DFT results

1. RaScF5 (Cmcm): r²SCAN energy separation between the two highest valence bands 0.01 eV
2. calcite-type InBO3 (R-3c), interstitial H: HSE transition level (+1/−1) above Ev 4.10 eV, transition level (+1/−1) below Ec 0.60 eV
3. YbCl₂ (ytterbium(II) chloride) (Pbca), for T = 300 K: r²SCAN κL,a 1.6 W/(m K), lattice thermal conductivity κl in the b direction 1.1 W/(m K), phonon thermal conductivity parallel to c 1.5 W/(m K)
4. calcium cobalt arsenide (CaCo₄As₂) (P4₂/mnm): PBEsol+DMFT maximum long-time d-shell magnetic moment in the paramagnetic phase 0.457 Bohr magnetons, largest unscreened (instantaneous) d-shell local moment 1.507 Bohr magnetons, quasiparticle mass renormalization 1.804
5. La2PdPt3As4 (P-4m2): r²SCAN 5d-projected electron count per La site in the occupied bands 2.1, La 5d-band center vs. EF (occupied states) -3.05 eV, 4f-projected electron count per La site in the occupied bands 0.2, La 4f-band center vs. EF (occupied states) -2.03 eV, 4d-projected electron count per Pd site in the occupied bands 9.2, Pd 4d-band center vs. EF (occupied states) -3.22 eV
6. YCuSe2 (P2/m), Y on Cu's site: r2SCAN with HSE06 band edges (remark: further charges may be stable) unpaired electron count at charge +2 0.00, unpaired electron count at charge +1 1
7. Ta3Co4Cu (Pmmm): PBEsol+DMFT maximum long-time d-shell magnetic moment in the paramagnetic phase 0.489 Bohr magnetons, largest unscreened (instantaneous) d-shell local moment 1.507 Bohr magnetons, quasiparticle mass renormalization 1.380
8. silver copper gallium selenide (AgCuGa₂Se₄) (I4̄): HSE06 + SOC relaxation-time-normalized electrical conductivity of the undoped crystal at 900 K 0.0018 ×10¹⁸ per Ω m s
9. Sc₂VO₄(AsO₄) (I4̄m2), As–V antisite pair, charge: 0: r²SCAN defect formation energy E_form of a closely spaced antisite pair -0.06 eV
10. tetragonal LaOCl(001) on tetragonal ZrSiO₄(110): r2SCAN+rVV10 ideal work of separation (W_sep) 0.29 J m-2, shortest interfacial contact distance 2.69 Å, interface dipole Δ -0.46 eV
11. largely disordered Zr3Cu on amorphous ZrO2 with 4.5 O/nm² between them: r2SCAN with HSE06 band edges (remark: a learned potential made the glass; doubtful) EF − Ev at the interface 4.252 eV
12. Mn₂S₃ (manganese(III) sulfide) (R3̄): r²SCAN maximum integrated spin magnetization within an atomic sphere 4.05 Bohr magnetons
13. amorphous Hf89Ta11 oxide: r2SCAN+rVV10 (remark: a learned potential made the glass) harmonic heat capacity at 100 K 0.116 J g⁻¹ K⁻¹, harmonic heat capacity at 150 K 0.171 J g⁻¹ K⁻¹, harmonic heat capacity at 200 K 0.215 J g⁻¹ K⁻¹, harmonic heat capacity at 250 K 0.247 J g⁻¹ K⁻¹, harmonic heat capacity at 300 K 0.272 J g⁻¹ K⁻¹, harmonic heat capacity at 400 K 0.303 J g⁻¹ K⁻¹
14. orthorhombic bismuth selenide, Br incorporated on the Se sublattice (Br_Se), Wyckoff position 4c at (0.22, 0.25, 0.3), growth conditions giving the defect its lowest formation energy: r2SCAN+rVV10 with HSE06 band edges (remark: further charges may be stable) formation energy at the VBM for charge state +1 -0.94 eV
15. barium manganese oxide (Ba₃MnO₅) (I4/mcm): HSE calculated band gap 2.76 eV
16. FeAl(BO₃)₂ (R3̄): r2SCAN+U spacing between the uppermost valence band and the next one of like spin 0.01 eV